Simulation summary

Task: estimate the r2SCAN, harmonic result for La₃Al in #221.
Answer: band-edge frequency ratio f_upper/f_lower of the first phononic bandgap calculated with r2SCAN (1 if no gap exists) 1.38, r2SCAN zero-point vibrational energy 16.0 meV atom⁻¹, lattice vibrational entropy (r2SCAN, T = 298 K) 206.0 J/(mol K) and Cv (r2SCAN, harmonic, T = 298 K) 98.0 J/(mol K)

Task: estimate the GGA-PBEsol result for CsK₂La₃S₆ in #12.
Answer: average linear CTE at 300 K 15.22 10⁻⁶/K, thermodynamic Grüneisen parameter γth at 300 K 1.365, Cp (300 K) 290.9 J/(mol K) and entropy (298.15 K) 446.8 J/(mol K)

Q: What does PBEsol, harmonic give for HfAuAl in #186 (element: Au)?
A: The edge ratio ν_high/ν_low of the lowest-frequency vibrational band gap calculated with PBEsol (1 if no gap opens) is 1.64, the harmonic ZPVE at the GGA-PBEsol level is 31.1 meV atom⁻¹, the phonon entropy at 298 K calculated with the PBEsol functional is 106.2 J/(mol K), the Au-projected mean phonon frequency from PBEsol is 101 cm⁻¹, the mean force constant of Au (PBEsol) is 140 N/m and the Au RMS thermal displacement per Cartesian direction at 0 K from PBEsol is 0.031 Å.

Q: What does PBEsol, quasi-harmonic to first order, at constant pressure, with the electrons' part, if any give for TbRu₂P₂ in #139?
A: The PBEsol specific heat at constant pressure at 300 K is 114.0 J/(mol K).

Task: estimate the PBEsol, harmonic result for BaMg₂Sb₂ in #139 (element: Ba).
Answer: edge ratio ν_high/ν_low of the lowest-frequency vibrational band gap calculated with PBEsol (1 if no gap opens) 1.4, harmonic ZPVE at the GGA-PBEsol level 25.0 meV atom⁻¹, phonon entropy at 298 K calculated with the PBEsol functional 207.0 J/(mol K), vibrational heat capacity at 298 K from PBEsol harmonic phonon calculations 119.0 J/(mol K), Ba-projected mean phonon frequency from PBEsol 57 cm⁻¹ and Ba RMS thermal displacement per Cartesian direction at 298 K from PBEsol 0.148 Å

Task: estimate the r2SCAN, harmonic result for TlLaSe2 in P63/mmc (element: Tl).
Answer: band-edge frequency ratio f_upper/f_lower of the first phononic bandgap calculated with r2SCAN (1 if no gap exists) 1, r2SCAN zero-point vibrational energy 17.3 meV atom⁻¹, lattice vibrational entropy (r2SCAN, T = 298 K) 195.2 J/(mol K), average vibrational frequency of Tl (r2SCAN) 39 cm⁻¹, Tl-sublattice mean force constant at the r2SCAN level 21 N/m and one-dimensional root-mean-square displacement of thallium at 0 K from r2SCAN 0.0476 Å

Task: estimate the PBEsol, harmonic, at constant volume result for KLa2CuTeS3 in Cmcm (element: Cu).
Answer: vibrational heat capacity at 298 K from PBEsol harmonic phonon calculations 189.6 J/(mol K)

Q: What does LDA give for rock-salt sodium chloride (NaCl) in #225?
A: The average linear CTE at 300 K is 31.78 10⁻⁶/K, the thermodynamic Grüneisen parameter γth at 300 K is 1.609, the Cp (300 K) is 49.60 J/(mol K) and the entropy (298.15 K) is 67.90 J/(mol K).
As measured, it has a linear thermal expansion coefficient of 39.7 10⁻⁶/K (cubic, single crystal, 298 K), a Grüneisen parameter of 1.57 (at the Debye temperature), a heat capacity of 50.5 J/(mol K) (halite, 300 K) and a standard entropy of 72.38 J/(mol K) (298 K).